ZnRh2Zr in P4/mmm / r²SCAN / mean Bader charge on zirconium atoms 1.69 e / mean Bader charge on rhodium atoms -0.94 e / mean Bader charge on zinc atoms 0.20 e